crystal  symmetry  system  method  result
Ta35WN18  P1  (01-1) surface  r2SCAN meta-GGA  surface energy per unit area 2.81 J m-2
orthorhombic cadmium germanium nitride  #33  -  r2SCAN meta-GGA  high-frequency dielectric constant ε_∞ (r2SCAN) 6.10
orthorhombic MgPdPt  #62  -  r2SCAN meta-GGA  4d-projected local density of states at the Fermi level per eV per palladium atom 0.27; 5d-projected local density of states at the Fermi level per eV per platinum atom 0.35
CaRuPF  P4/nmm  -  r2SCAN meta-GGA  number of electrons in occupied 4d states per Ru atom 7.6; DOS-weighted average of E − E_F over occupied Ru 4d states -2.76 eV; number of electrons in occupied 3p states per P atom 3.7; DOS-weighted average of E − E_F over occupied P 3p states -4.12 eV; number of electrons in occupied 2p states per F atom 5.8; DOS-weighted average of E − E_F over occupied F 2p states -6.85 eV
trigonal Mg₂NiO₃  #164  -  r2SCAN+U  ratio of bulk modulus to shear modulus 1.44; longitudinal elastic wave velocity (v_l) 8.66 km s⁻¹; transverse elastic wave velocity v_t 5.20 km s⁻¹; average acoustic velocity 5.75 km s⁻¹; Debye temperature θ_D 816 K; minimum lattice contribution to the thermal conductivity 2.4 W/m-K
La3CuGe3  Imm2  -1% biaxial strain in the (001) plane  r2SCAN meta-GGA  lattice parameter along the a axis 4.149 angstrom; length of lattice vector b 4.424 angstrom; lattice constant c 18.80 angstrom; density 6.718 g/cm³; ⟨d_NN⟩ 2.742 angstrom; minimum first-shell coordination distance d_min of Ge 2.365 angstrom
monoclinic Rb₂CeSb₂O₆  #12  -  r2SCAN+rVV10  Rb-site V_zz 3.42 ×10²¹ V/m²; quadrupole asymmetry parameter for rubidium 0.05; magnitude of e²qQ/h at the Rb site 11.0 MHz; highest Rb NQR frequency 5.52 MHz; Ce-site V_zz 2.81 ×10²¹ V/m²; quadrupole asymmetry parameter for cerium 0.18
hexagonal ZrAlB₄  #191  -  r2SCAN meta-GGA  average Bader volume per Zr atom 12.3 Å³; average Bader volume per Al atom 4.2 Å³; average Bader volume per B atom 10.0 Å³